Calculated properties

r²SCAN gives NbS (P-6m2) ((10-10) plane strained biaxially by -1%) (remark: without LO-TO splitting) a highest Γ-point phonon frequency of 374 cm⁻¹. HSE06 predicts that ordered Cd0.2Zn0.8O (R3m) ((0001) plane strained biaxially by +1%) (remark: without LO-TO splitting) has a highest Γ-point phonon frequency of 584 cm⁻¹. MACE-MPA-0 (machine-learned potential) predicts that ZnTi4In5 (P4/mmm) (remark: without LO-TO splitting) has a highest Γ-point phonon frequency of 203 cm⁻¹. MACE-MPA-0 (machine-learned potential) gives ordered Si0.1Ge0.9 (R3m) (remark: without LO-TO splitting) a highest Γ-point phonon frequency of 345 cm⁻¹. r2SCAN+rVV10 gives EuI2 (Pnma) (remark: without LO-TO splitting) a highest Γ-point phonon frequency of 113 cm⁻¹. SevenNet-0 (machine-learned potential) predicts that NaSc2BiO6 (R3) (remark: without LO-TO splitting) has a highest Γ-point phonon frequency of 608 cm⁻¹. r2SCAN+rVV10 gives lizardite (Mg3Si2O5(OH)4) (P31m) (remark: without LO-TO splitting) a highest Γ-point phonon frequency of 3852 cm⁻¹. PET-OMat-S (machine-learned potential) gives ordered PtGe0.5Si0.5 (P4/nmm) (remark: without LO-TO splitting) a highest Γ-point phonon frequency of 399 cm⁻¹.